DFT results

| formula | symmetry | functional | result |
|---|---|---|---|
| SrHo2S4 | Pnma | DFT-r2SCAN | volume of the conventional unit cell (Z = 4) 679.3 Å³ |
| ClI | P21/c, No. 14 | rVV10 | volume of the conventional unit cell 298.2 Å³; number of atoms in the cell 8 |
| TaCoB2 | Pnma, No. 62 | DFT-r2SCAN | volume of the conventional unit cell 150.2 Å³; number of formula units Z 4 |
| MgHgSi2O6 | R3, No. 146 | WC | volume of the conventional unit cell (hexagonal axes) 297.4 Å³; number of formula units Z 3 |
| Rb5Au2I | I4/mcm | DFT-r2SCAN | volume of the conventional unit cell (Z = 4) 1457 Å³; volume per atom 45.53 Å³ |
| PbCaF4 | I41/amd, No. 141 | DFT-PBEsol | volume of the conventional unit cell 363.9 Å³; number of formula units Z 4 |
| HfNb2Si6 | C222, No. 21 | PET-OMat-S (machine-learned potential) | volume of the conventional unit cell 274.0 Å³; number of atoms in the cell 18; volume per atom 15.22 Å³ |
| BaLa2Te4 | Pnma, No. 62 | DFT-r2SCAN | volume of the conventional unit cell 1074 Å³; number of atoms in the cell 28; volume per atom 38.36 Å³ |
| CsYSTe | R3m | DFT-PBEsol | volume of the conventional unit cell (hexagonal axes, Z = 3) 389.6 Å³ |
| Rh2CdCu3 | Cmmm, No. 65 | DFT (LDA) | volume of the conventional unit cell (12 atoms) 155.4 Å³; volume per atom 12.95 Å³ |
| Ta4GeC3 | P63/mmc | DFT-PBEsol | volume of the conventional unit cell (16 atoms) 199.0 Å³ |
| Al4SiO8 | C2/m | DFT-r2SCAN | volume of the conventional unit cell 247.0 Å³; number of formula units Z 2 |
| HfTaO3N | P21, No. 4 | DFT-r2SCAN | volume of the conventional unit cell 133.8 Å³; number of atoms in the cell 12; volume per atom 11.15 Å³ |
| Zn3As2P4 | P-43m, No. 215 | PET-MAD-S 1.6 (machine-learned potential) | volume of the conventional unit cell 178.9 Å³; number of formula units Z 1 |
| KMo3Se3 | P63/m, No. 176 | DFT-PBE | volume of the conventional unit cell (Z = 2) 336.6 Å³ |
| Y2PdAl6 | P-3m1, No. 164 | optB88-vdW | volume of the conventional unit cell 172.8 Å³; number of atoms in the cell 9; volume per atom 19.20 Å³ |
| CdO | R3m, No. 160 | DFT-r2SCAN | volume of the conventional unit cell (hexagonal axes) 391.3 Å³; number of formula units Z 12; volume per atom 16.30 Å³ |
| Ti6Ga2O | P-3m1, No. 164 | MACE-MPA-0 (machine-learned potential) | volume of the conventional unit cell 134.6 Å³; number of formula units Z 1 |
| NbW | R-3m, No. 166 | PET-OMat-S (machine-learned potential) | volume of the conventional unit cell (hexagonal axes) 105.6 Å³; number of formula units Z 3; volume per atom 17.59 Å³ |
| hcp Mo | - | DFT-PBEsol | volume of the conventional unit cell 31.28 Å³; number of atoms in the cell 2 |
| CaPdIn4 | Pmma, No. 51 | DFT-r2SCAN | volume of the conventional unit cell 284.2 Å³; number of formula units Z 2 |
| SnBiTe3 | R-3, No. 148 | rev-vdW-DF2 | volume of the conventional unit cell (hexagonal axes) 1064 Å³; number of formula units Z 6; volume per atom 35.48 Å³ |
| KAu(IO3)4 | C2, No. 5 | DFT-r2SCAN | volume of the conventional unit cell 585.4 Å³; number of formula units Z 2 |
| antifluorite Mg2C | - | DFT-PBEsol | volume of the conventional unit cell 159.6 Å³; number of formula units Z 4 |